DFT results

| crystal | symmetry | case | method | result |
|---|---|---|---|---|
| Ba8PtSi2O14 | C2/m | electrons | HSE06 + SOC | highest power factor over relaxation time (300 K) 9.4 ×10¹⁰ W/(m K² s); highest power factor over relaxation time (600 K) 10 ×10¹⁰ W/(m K² s); highest power factor over relaxation time (900 K) 8.8 ×10¹⁰ W/(m K² s) |
| Al2SiTe | I-42d | - | r2SCAN+rVV10 shifted to the HSE06 gap | refractive index at long wavelengths 3.07; electronic permittivity 9.39; refractive index at 589 nm 3.50; birefringence at long wavelengths 0.021; birefringence at 589 nm 0.009; onset of direct absorption at 1 per μm 2.53 eV |